Computed values

At the HSE level, Si4OCl4 (No. 38) shows a theoretical direct band gap of 2.03 eV. According to HSE, Cs2SnSe3 (C2/m) has a theoretical direct band gap of 2.80 eV. According to r2SCAN+U, SrCo2TeO6 (No. 146) has a theoretical direct band gap of 2.32 eV. At the r2SCAN+rVV10 level, LaNBr (C2/m) shows a theoretical direct band gap of 0.81 eV. According to HSE06+D3, AsPTe3 (No. 1) has a theoretical direct band gap of 0.64 eV, a ρ_calc of 5.88 g/cc and an energy above the convex hull of competing phases of 117 meV atom⁻¹. According to HSE, Tl2AgPS4 (No. 21) has a theoretical direct band gap of 2.36 eV. According to r²SCAN, Na3AgCoO4 (No. 1) has a theoretical direct band gap of 0.73 eV. At the HSE level, sodium carbide (No. 142) shows a theoretical direct band gap of 4.81 eV.